We ran PBE on YCrO4 (space group I4_1/amd) and found that its calculated density is 4.22 g/cm^3, its formation energy with respect to competing phases is -42 meV/atom, its atomization energy per atom is 6.11 eV/atom and its DOS(E_F) is 0.76 per eV per atom.
When LiC2O2 (space group C2/m) is calculated with r2SCAN, the calculated smallest direct band-gap energy E_g,dir is 2.92 eV.